GGA-PBE predicts that ZrTiO4 (P2/c) has a volume of the unit cell of 157.3 Å³ and a number of atoms in the cell of 12.
MACE-MPA-0 (machine-learned potential) predicts that ScGaCO (P6_3mc) has a unit-cell volume (8 atoms) of 95.66 Å³.
r²SCAN predicts that PtInSn (F-43m) has a unit cell volume (Z = 4) of 265.7 Å³ and a volume per atom of 22.14 Å³.
SevenNet-l3i5 (machine-learned potential) predicts that Ti4MoIr3 (P4/mmm) has a unit-cell volume of 123.1 Å³ and a number of formula units Z of 1.
MACE-MPA-0 (machine-learned potential) gives Y2Sc3N5 (R3m) a unit cell volume (hexagonal axes, 30 atoms) of 485.4 Å³.
MACE-MPA-0 (machine-learned potential) gives AgMgZn4 (P-6) a cell volume V of 96.78 Å³ and a number of formula units Z of 1.
GGA-PBE gives Cs2PdAgF6 (Fm-3m) a unit cell volume of 726.9 Å³ and a number of formula units Z of 4.
HSEsol+SOC gives SnMg3O4 (P-4m2) a cell volume of 105.8 Å³ and a number of atoms in the cell of 8.
GGA-PBE gives BaIn2As2 (P63/mmc) a unit cell volume of 311.3 Å³ and a number of formula units Z of 2.
HSE predicts that KGaTe2 (I4/mcm) has a volume of the unit cell (16 atoms) of 525.9 Å³.
r2SCAN+rVV10 predicts that Ba4Pd (I4/mmm) has a cell volume of 531.1 Å³ and a number of formula units Z of 2.
Stillinger-Weber (force field) predicts that HgCdSTe (P-4m2) has a volume of the unit cell of 232.9 Å³, a number of formula units Z of 2 and a volume per atom of 29.11 Å³.
PBE+U gives KFeTe2O6 (P6_3mc) a conventional cell volume (Z = 2) of 333.2 Å³.
GGA-PBEsol predicts that ReC2 (P6_3/mmc) has a volume of the unit cell (6 atoms) of 56.62 Å³.
GGA-PBEsol gives dibismuth triselenide (P31c) a conventional cell volume of 572.1 Å³ and a number of atoms in the cell of 20.
rVV10 gives In4TeSe2S (Cm) a unit cell volume (16 atoms) of 503.4 Å³.
GGA-PBE gives Si2CO6 (C222) a volume of the unit cell of 212.3 Å³ and a number of atoms in the cell of 18.
GGA-PBE gives SnSrHfTiO6 (F-43m) a unit-cell volume of 527.1 Å³ and a number of formula units Z of 4.
PBE+D3(BJ) predicts that zinc-blende cadmium monosulfide (F-43m) has a cell volume V (8 atoms) of 201.2 Å³ and a volume per atom of 25.15 Å³.
SevenNet-l3i5 (machine-learned potential) gives Zr3Sn (P63/mmc) a volume of the unit cell (Z = 2) of 179.4 Å³.
GGA-PBEsol predicts that chalcopyrite silver aluminium diselenide has a unit cell volume of 385.5 Å³ and a number of atoms in the cell of 16.
vdW-DF-cx gives Cd2ZnS2Te (P3m1) a volume of the conventional unit cell of 156.4 Å³, a number of atoms in the cell of 6 and a volume per atom of 26.07 Å³.
MACE-MPA-0+D3(BJ) (machine-learned potential) predicts that rhombohedral KNbO3 (R3m) has a volume of the conventional unit cell (hexagonal axes, 15 atoms) of 200.4 Å³.
GGA-PBEsol gives FeB-type YNi a unit cell volume of 154.7 Å³ and a number of atoms in the cell of 8.